Simulation summary

Eu2MgNpO6 in P-1
functional: r2SCAN
P(E_F): -8 %